vdW-DF2 run on NbVMn2 in P4/mmm, (110) surface, 4.1 Å film (remark: doubtful) finished: WF = 4.64 eV
r²SCAN run on Ti7AlN8(311) surface in Fm-3m, no. 225, terminated by half a layer of N over 4 Ti finished: WF = 3.89 eV
r²SCAN run on GaPd4Mg3(101) surface in I4/mmm, no. 139, terminated by half a layer of Pd over Ga finished: WF = 4.50 eV
r²SCAN run on Au2TbSi2(101) surface in I4/mmm, no. 139, terminated by half a layer of Tb over Au finished: WF = 3.41 eV
HSE12s run on Sn2RhLa(100) surface in Cmcm, no. 63, 9.0 Å thin film finished: WF = 3.79 eV
r²SCAN run on Nb3Te(100) surface in Pm-3n, no. 223 finished: WF = 3.75 eV
r²SCAN run on inverse Heusler NiFe2Si(110) surface, terminated by NiFe2Si over NiFe2Si finished: WF = 4.81 eV
r²SCAN run on Al3Co7(105) surface in P4/mmm, no. 123 finished: WF = 4.85 eV
r²SCAN run on Be2AuRh(110) surface in Fm-3m, no. 225 finished: WF = 5.27 eV
r²SCAN run on Mg2InGa2 in P4/mbm, (210) surface, ending in Ga over Ga and Mg finished: WF = 3.90 eV
r²SCAN run on RhBi3O7(110) surface in C2221, no. 20, terminated by 2 Bi over 2 O finished: WF = 4.23 eV
r²SCAN run on α-Al(110) surface, terminated by Al over Al finished: WF = 4.02 eV [lab value: work function = 4.28 eV (fcc, (110) face)]
HSE run on Bi2PtNi(11-20) surface in P-3m1, no. 164, 4.3 Å thin film (remark: doubtful) finished: WF = 3.81 eV
GGA-PBEsol run on BiPt3Sb2(100) surface in Cmcm, no. 63 finished: WF = 4.55 eV
r²SCAN run on AlLa3Ge(120) surface in Pmc21, no. 26 finished: WF = 3.22 eV
r²SCAN run on TiZrC2(101) surface in C2/m, no. 12 finished: WF = 4.26 eV
r²SCAN run on L12 Pd3V(221) surface finished: WF = 4.49 eV
r²SCAN run on SnInAu2Ba(112) surface in P4/nmm, no. 129, terminated by AuIn over Ba2Au2Sn2 finished: WF = 3.54 eV
r²SCAN run on Sc3AsTe(010) surface in P21/m, no. 11, 3.9 Å thin film finished: WF = 3.36 eV
GGA-PBEsol run on GeScGaTe4, two-dimensional crystal (remark: doubtful) finished: WF = 5.48 eV
r²SCAN run on CoFe7(100) surface in Im-3m, no. 229, terminated by 4 Fe over Fe3Co finished: WF = 3.69 eV
GGA-PBEsol run on SrBa, thin (001)-oriented layer, thickness ~10 Å, La replacing the outermost Sr atoms finished: WF = 2.43 eV
r²SCAN run on Al3IrZr2(11-20) surface in R-3m, no. 166 finished: WF = 4.17 eV
r²SCAN run on Sn2Mg4Ca(221) surface in P42/mnm, no. 136 finished: WF = 3.80 eV